With PET-OMat, by thermodynamic integration, we obtain for CsCl-type VTc a uMLIP-predicted melting point of 2154 K, a heat of fusion by a universal potential of 85.6 kJ/mol and a relative volume change upon melting from a universal machine-learning interatomic potential of 6.3 %.

Calculations on Sc5Ni2Sb (I4/mcm) with PET-OMat, by thermodynamic integration yield a uMLIP-predicted melting point of 1204 K, a heat of fusion by a universal potential of 107.2 kJ/mol and a relative volume change upon melting from a universal machine-learning interatomic potential of 2.3 %.